According to r²SCAN, In12Sn3Bi [P4/mmm, tetragonal] has a CIELAB lightness of 94, an a* (CIELAB colour) of -1, a b* value of 0.00 and a chroma in the CIE L*a*b* colour space of 1. At the r²SCAN level, Zr4ZnC3 [P63/mmc, hexagonal] shows a CIELAB lightness of 69, an a* (CIELAB colour) of -4, a b* value of -4 and a chroma in the CIE L*a*b* colour space of 6. According to r²SCAN, Sc3CNS [P-3m1] has a CIELAB lightness of 63, an a* (CIELAB colour) of -7, a b* value of 5 and a chroma in the CIE L*a*b* colour space of 8. At the r²SCAN level, Sr4Pd3Pt [Pmm2, orthorhombic] shows a CIELAB lightness of 71, an a* (CIELAB colour) of 2, a b* value of -1 and a chroma in the CIE L*a*b* colour space of 2.